Computed values

TbPmK<sub>2</sub>O<sub>4</sub> (space group P2/m) by DFT-r2SCAN => hole effective mass at 3° from the a axis 1.7 mₑ, b-axis hole mass m<sub>h</sub>,b 1.9 mₑ, valence-band hole effective mass at an angle of 3° to the reciprocal axis c* 7.0 mₑ
ThLi<sub>2</sub>K<sub>2</sub>O<sub>4</sub> (space group C2/m) by DFT-r2SCAN => b-axis hole mass m<sub>h</sub>,b 2.5 mₑ, hole effective mass at 3° from the a* axis 3.3 mₑ, effective hole mass along a direction tilted 3° from the c axis 7.6 mₑ
SrLiPO<sub>4</sub> (space group P6<sub>1</sub>) by DFT-r2SCAN => hole effective mass along the c axis 14 mₑ
Be<sub>3</sub>K<sub>4</sub>O<sub>5</sub> (space group C2/c) by DFT-r2SCAN => valence-band hole effective mass at an angle of 3° to the reciprocal axis c* 9.8 mₑ, hole effective mass at 3° from the a axis 22 mₑ, b-axis hole mass m<sub>h</sub>,b 35 mₑ
Na3Ag2Br5 (space group I4/mmm) by r2SCAN+rVV10 => in-plane (ab) hole effective mass 0.45 mₑ
CsMoF5 (space group C2/c) by r2SCAN+U => effective hole mass along a direction tilted 2° from the c axis 35 mₑ
ZnLuRbTe<sub>2</sub>S (space group Cmcm) by r2SCAN+rVV10 => a-axis hole mass m<sub>h</sub>,a 0.16 mₑ, b-axis hole mass m<sub>h</sub>,b 1.4 mₑ, hole effective mass along the c axis 19 mₑ
C12H13NO3 (space group P21) by r2SCAN+rVV10 => effective hole mass m<sub>h</sub> parallel to [10−1] 8.4 mₑ, b-axis hole mass m<sub>h</sub>,b 14 mₑ
CaNaK<sub>2</sub>Br<sub>5</sub> (space group Cmc2<sub>1</sub>) by r2SCAN+rVV10 => a-axis hole mass m<sub>h</sub>,a 4.9 mₑ, hole effective mass along the c axis 12 mₑ, b-axis hole mass m<sub>h</sub>,b 30 mₑ
Ni<sub>2</sub>CaO<sub>4</sub> (space group P2/c) by r2SCAN+U => a-axis hole mass m<sub>h</sub>,a 2.5 mₑ, out-of-plane hole effective mass (⊥ ab) 9.7 mₑ, b-axis hole mass m<sub>h</sub>,b 14 mₑ
PuI<sub>2</sub>F (space group R3m) by r2SCAN+rVV10 => in-plane (ab) hole effective mass 3.8 mₑ, hole effective mass along the c axis 12 mₑ
C<sub>13</sub>H<sub>16</sub>FNO (space group P2<sub>1</sub>) by r2SCAN+rVV10 => b-axis hole mass m<sub>h</sub>,b 21 mₑ, effective hole mass along a direction tilted 3° from the c axis 21 mₑ, hole effective mass at 3° from the a* axis 38 mₑ